{"formula": "Pd3Ta2S8", "sg": "Pbam", "xc": "r2SCAN", "conventional cell volume (Z = 2) [Å³]": 542.6, "volume per atom [Å³]": 20.87}
{"formula": "Ta4Se7S", "sg": "Cm", "xc": "PBE+D3(BJ)", "conventional cell volume [Å³]": 508.1, "number of atoms in the cell": 24}
{"formula": "KScZr2O6", "sg": "P4/mmm", "xc": "PBEsol", "conventional cell volume [Å³]": 133.6, "number of atoms in the cell": 10}
{"formula": "Tl2BaGeTe4", "sg": "I-42m", "xc": "r2SCAN", "conventional cell volume (16 atoms) [Å³]": 570.1}